DFT results

| crystal | space group | system | functional | remark | result |
|---|---|---|---|---|---|
| rhombohedral LaGaO3 | R-3c | +3.6% uniaxial strain along [1-100] | r²SCAN+D3(BJ) | without LO-TO splitting | highest-frequency Γ mode without LO–TO splitting 710 cm-1 |
| FeNiPt2 | I4/mmm | - | r²SCAN + spin-orbit coupling | - | magnetization due to electron spin 1.06 T |
| Ca2S4Si | Ama2 | - | r2SCAN meta-GGA | - | electron effective mass along b 0.82 m_0; electron m* (∥ c) 1.0 m_0; effective mass of electrons along the crystallographic a axis 1.5 m_0 |
| CuRb2Te2 | C2/m | - | r²SCAN+rVV10 | - | n(Te 5p) per atom summed over filled states 5.0; centre of gravity of the occupied Te 5p states with respect to the Fermi energy -1.83 eV |
| Mn3Sb(PO4)4 | Pm | - | r²SCAN+U | - | electric field gradient V_zz at Sb 12.6 ×10²¹ V/m²; EFG asymmetry parameter η at the Sb site 0.71; Sb quadrupolar coupling constant C_Q (absolute value) 165 MHz; highest NQR transition frequency for Sb 45.9 MHz |
| sinoite (N2OSi2) | - | missing oxygen atom complexed with a missing silicon atom (v_O–v_Si) | r2SCAN meta-GGA | the host may rearrange around v_O–v_Si(+2); a lower state of v_O–v_Si(+2) may be missing; v_Si can rearrange into a lower defect | binding energy of the complex (v_O^{+2} + v_Si^{0} → (v_O–v_Si)^{+2}, energy cost of separating the pair) 4.24 eV |
| ClFPb | Pnma | - | r2SCAN meta-GGA | - | energy separation between the two highest valence bands 0.00 eV |
| CsTl2CeCl6 | P21/c | - | r²SCAN+U | - | first-neighbor distance r(Ce–Cl) 2.77 angstrom; first-neighbor distance r(Tl–Cl) 3.13 angstrom; first-neighbor distance r(Cs–Cl) 3.36 angstrom |
| B3Be4CsO9 | Pnma | - | HSE06 hybrid DFT | - | theoretical bandgap 7.23 eV |
| PdSe6V2 | C2/m | - | r²SCAN+rVV10 | - | n(Pd 4d) per atom summed over filled states 8.9; centre of gravity of the occupied Pd 4d states with respect to the Fermi energy -3.30 eV; n(V 3d) per atom summed over filled states 3.8; centre of gravity of the occupied V 3d states with respect to the Fermi energy -2.36 eV; n(Se 4p) per atom summed over filled states 4.3; centre of gravity of the occupied Se 4p states with respect to the Fermi energy -3.33 eV |
| GaIn2Sc8 | Immm | - | r2SCAN meta-GGA | - | E_form -0.32 eV/atom |
| AgNbS4Tl2 | Fddd | - | r²SCAN+rVV10 shifted to the HSE06 gap | - | refractive index along the a axis at 589 nm 2.86; index of refraction along b at a wavelength of 589 nm 2.83; real part of the refractive index for E ∥ c at 589 nm 2.90 |